Within r2SCAN, La 3d in La3HfSb5 (space group P6_3/mcm, No. 193) (reference: fcc lanthanum, in space group 225) is found to have an initial-state BE shift of -0.03 eV.